First-principles data

1. ordered NaI0.8Br0.2 (I4/mmm, tetragonal): r2SCAN+rVV10 energy above the ground-state hull 11 meV per atom, atomisation energy per atom 2.82 eV per atom, crystallographic density D_x 3.71 g cm⁻³, heat of formation with spin-orbit effects included -1.515 eV per atom
2. CdZr4(PO4)6 (R-3, rhombohedral): r²SCAN energy above the ground-state hull 0.0 meV per atom, atomisation energy per atom 6.09 eV per atom, crystallographic density D_x 3.42 g cm⁻³
3. LiTlSm2S4 (Cmcm, orthorhombic): r2SCAN+rVV10 (remark: 4f levels left out) energy above the ground-state hull 14 meV per atom, crystallographic density D_x 5.46 g cm⁻³, heat of formation with spin-orbit effects included -1.863 eV per atom
4. Ca6TeSe5 (C2/m): r2SCAN+rVV10 energy above the ground-state hull 16 meV per atom, atomisation energy per atom 4.69 eV per atom, crystallographic density D_x 3.94 g cm⁻³, heat of formation with spin-orbit effects included -2.250 eV per atom
5. HgCdTe2 (Pbcn): r2SCAN+rVV10 energy above the ground-state hull 29 meV per atom, atomisation energy per atom 2.08 eV per atom, crystallographic density D_x 7.12 g cm⁻³, heat of formation with spin-orbit effects included -0.309 eV per atom
6. SrPo (Fm-3m): r2SCAN+rVV10 energy above the ground-state hull 0.0 meV per atom, atomisation energy per atom 3.96 eV per atom, crystallographic density D_x 6.23 g cm⁻³, heat of formation with spin-orbit effects included -1.653 eV per atom [experiment: density = 6.3 g/cm³ (halite type)]
7. C7H5F2NO (P21/c): r2SCAN+rVV10 energy above the ground-state hull 283 meV per atom, atomisation energy per atom 5.13 eV per atom, crystallographic density D_x 1.67 g cm⁻³
8. Rb5GeP3 (Pnma, orthorhombic): r2SCAN+rVV10 energy above the ground-state hull 0.0 meV per atom, atomisation energy per atom 2.58 eV per atom, crystallographic density D_x 3.39 g cm⁻³
9. Na2HgSe2 (I4/mmm, tetragonal): r2SCAN+rVV10 energy above the ground-state hull 38 meV per atom, atomisation energy per atom 2.53 eV per atom, crystallographic density D_x 4.68 g cm⁻³, heat of formation with spin-orbit effects included -0.853 eV per atom
10. Li3NiCoMnO6 (C2, monoclinic): r2SCAN+U energy above the ground-state hull 12 meV per atom, crystallographic density D_x 4.78 g cm⁻³ [experiment: Li3NiCoMnO6 (R-3m): density = 4.7 g/cm³]
11. Ga2HfBr6 (P-31m, trigonal): r2SCAN+rVV10 energy above the ground-state hull 54 meV per atom, atomisation energy per atom 3.50 eV per atom, crystallographic density D_x 4.52 g cm⁻³, heat of formation with spin-orbit effects included -1.093 eV per atom
12. ThV2O7·2H2O (P-1, triclinic): r²SCAN energy above the ground-state hull 0.0 meV per atom, atomisation energy per atom 5.44 eV per atom, crystallographic density D_x 4.22 g cm⁻³, heat of formation with spin-orbit effects included -2.305 eV per atom
13. Ba3Ca3Cr2N8 (P212121, orthorhombic): r²SCAN energy above the ground-state hull 0.0 meV per atom, atomisation energy per atom 4.73 eV per atom, crystallographic density D_x 4.61 g cm⁻³
14. AcCoSbO6 (C2, monoclinic): r2SCAN+U energy above the ground-state hull 31 meV per atom, crystallographic density D_x 6.83 g cm⁻³, heat of formation with spin-orbit effects included -2.100 eV per atom
15. Cs3SmTb2Te6 (C2/m, monoclinic): r2SCAN+rVV10 (remark: 4f levels left out) energy above the ground-state hull 1 meV per atom, crystallographic density D_x 5.74 g cm⁻³, heat of formation with spin-orbit effects included -1.659 eV per atom
16. Ba2CrNpO6 (Fm-3m, cubic): r2SCAN+U energy above the ground-state hull 0.0 meV per atom, crystallographic density D_x 7.65 g cm⁻³
17. Rb2SrPuO4 (P2/m, monoclinic): r2SCAN+U energy above the ground-state hull 0.0 meV per atom, crystallographic density D_x 6.33 g cm⁻³
18. K3La(BO3)2 (Pnnm): r²SCAN energy above the ground-state hull 0.0 meV per atom, atomisation energy per atom 5.65 eV per atom, crystallographic density D_x 3.24 g cm⁻³
19. Ca4Mg[B4O6(OH)6](CO3)2 (C2/m): r2SCAN+rVV10 energy above the ground-state hull 32 meV per atom, atomisation energy per atom 5.67 eV per atom, crystallographic density D_x 2.82 g cm⁻³ [experiment: density = 2.77 g/cm³ (borcarite)]
20. Na4Er3BiS8 (R-3m, rhombohedral): r²SCAN (remark: 4f levels left out) energy above the ground-state hull 2 meV per atom, crystallographic density D_x 4.87 g cm⁻³, heat of formation with spin-orbit effects included -1.808 eV per atom
21. AgCrF6 (P-1): r2SCAN+U energy above the ground-state hull 0.0 meV per atom, crystallographic density D_x 4.41 g cm⁻³
22. ScIn2VO6 (R3, rhombohedral): r2SCAN+U energy above the ground-state hull 54 meV per atom, crystallographic density D_x 5.93 g cm⁻³
23. KNaY2F8 (Pmmm): r²SCAN energy above the ground-state hull 37 meV per atom, atomisation energy per atom 5.41 eV per atom, crystallographic density D_x 3.82 g cm⁻³
24. K2CoPd2O6 (C2/m, monoclinic): r2SCAN+U energy above the ground-state hull 0.0 meV per atom, crystallographic density D_x 4.96 g cm⁻³
25. C3H3N3O2 (P21/c, monoclinic): r2SCAN+rVV10 energy above the ground-state hull 448 meV per atom, atomisation energy per atom 4.69 eV per atom, crystallographic density D_x 1.81 g cm⁻³
26. LiTl2PaS4 (P2/m, monoclinic): r2SCAN+rVV10 energy above the ground-state hull 0.0 meV per atom, atomisation energy per atom 4.45 eV per atom, crystallographic density D_x 6.55 g cm⁻³, heat of formation with spin-orbit effects included -1.229 eV per atom
27. HgNpSnI6 (P312, trigonal): r2SCAN+rVV10 energy above the ground-state hull 124 meV per atom, atomisation energy per atom 2.72 eV per atom, crystallographic density D_x 5.40 g cm⁻³, heat of formation with spin-orbit effects included -0.712 eV per atom
28. SnIrS (P21/c): r²SCAN energy above the ground-state hull 110 meV per atom, atomisation energy per atom 4.85 eV per atom, crystallographic density D_x 9.98 g cm⁻³, heat of formation with spin-orbit effects included -0.393 eV per atom
29. Ca6N3HBr2 (P-3m1, trigonal): r²SCAN energy above the ground-state hull 6 meV per atom, atomisation energy per atom 4.06 eV per atom, crystallographic density D_x 3.25 g cm⁻³
30. In2AlSb3 (I-4m2, tetragonal): r2SCAN+rVV10 energy above the ground-state hull 8 meV per atom, atomisation energy per atom 3.11 eV per atom, crystallographic density D_x 5.26 g cm⁻³, heat of formation with spin-orbit effects included -0.207 eV per atom
31. CsKCuCl4 (P21/m, monoclinic): r2SCAN+U+rVV10 energy above the ground-state hull 34 meV per atom, crystallographic density D_x 3.11 g cm⁻³
32. C9H11FN2O5 (P21, monoclinic): r2SCAN+rVV10 energy above the ground-state hull 245 meV per atom, atomisation energy per atom 4.78 eV per atom, crystallographic density D_x 1.70 g cm⁻³